First-principles data

With EAM (force field), we obtain for trigonal Ag8Cu in P-3m1, #164 a cell volume (Z = 1) of 149.7 Å³.
With r2SCAN meta-GGA, we obtain for Ho2NiSi3 in Fmmm a cell volume of 867.8 Å³ and a number of formula units Z of 8.